First-principles data

PBEsol+DMFT gives FePdS2 [P-6m2] (-3% uniaxial strain along [0001]) a linear specific heat coefficient γ of 10.660 mJ/(mol K²).